Simulation summary

Q: What does rev-vdW-DF2 give for PtSe₈Sn₃ in C2/m (biaxial ε∥ = +1%, (001) plane)?
A: The hole mass (harmonic mean over directions) is 0.301 m_e, the energy relative to the unstrained cell is 1.122 meV/atom and the mean in-plane stress, positive in tension is 0.732 GPa.

Task: estimate the rSCAN result for MgO in Fm-3m (+3% uniaxial strain along [111], other dimensions held).
Answer: hole mass (harmonic mean over directions) 0.871 m_e

Task: estimate the LDA result for NaO₂Tl in R3̄m (under an applied pressure of 1.5 GPa).
Answer: hole mass (harmonic mean over directions) 1.083 m_e

Q: What does PBE+D3(BJ) give for 2H-SnS2 in P-3m1 (-1% biaxial strain in the (0001) plane)?
A: The hole mass (harmonic mean over directions) is 0.840 m_e, the shear modulus (Hill average) is 23.53 GPa, the Young's modulus (Hill average) is 58.49 GPa, the elastic constant C11 is 134.9 GPa and the elastic constant C12 is 35.96 GPa.